DFT results

- Y3Au3Bi4 in I-43d, No. 220, yttrium on the gold site (YAu): r2SCAN+rVV10 with HSE06 band edges zero-phonon line for electron capture in charge state +2 0.39 eV, relaxation energy for electron capture in charge state +2 0.10 eV, ⟨ħω⟩ (e⁻ capture, initial q = +2) 11 meV, lower-bound Huang-Rhys factor for capture of an electron by the defect with charge +2 9.2, classical NMP barrier (e⁻ capture, initial charge state +2) 0.21 eV, luminescence peak if a centre of charge +2 captures an electron radiatively 0.29 eV
- LaTmO3 in Pnma, Tm vacancy: r2SCAN with HSE06 band edges (remark: further charges may be stable) zero-phonon line for electron capture in charge state +1 5.09 eV, relaxation energy for electron capture in charge state +1 3.39 eV, luminescence peak if a centre of charge +1 captures an electron radiatively 1.70 eV, free-to-bound emission linewidth at 300 K (electron capture in charge state +1) 1.07 eV
- Ga5As3S3 in Pmm2, No. 25, nickel atom occupying a gallium lattice site (NiGa), site 1a: 0 0 0: r2SCAN with HSE06 band edges zero-phonon line for electron capture in charge state 0 1.23 eV, relaxation energy for electron capture in charge state 0 0.22 eV, ⟨ħω⟩ (e⁻ capture, initial q = 0) 23 meV, lower-bound Huang-Rhys factor for capture of an electron by the defect with charge 0 9.5, classical NMP barrier (e⁻ capture, initial charge state 0) 1.18 eV, luminescence peak if a centre of charge 0 captures an electron radiatively 1.01 eV
- Li2Pt(IO3)6 in P3, interstitial O: r2SCAN with HSE06 band edges zero-phonon line energy E_ZPL for capture of a hole by the defect with charge -2 1.90 eV, structural relaxation energy after a defect of charge -2 captures a hole 0.48 eV, mean phonon energy ħω for hole capture at q = -2 42 meV, lower bound on the HR factor for hole capture at charge -2 11.3, classical NMP hole-capture barrier (initial charge state -2) 1.07 eV, photoluminescence peak energy for radiative recombination of a valence-band hole with the defect in charge state -2 1.43 eV